Calculated properties

r2SCAN predicts that ThGeSe (I4/mmm, No. 139) has a volume of 24.2 A^3/atom.
r2SCAN+D4 predicts that Bi2PoTe2 (P-3m1) has a volume of 36.8 A^3/atom.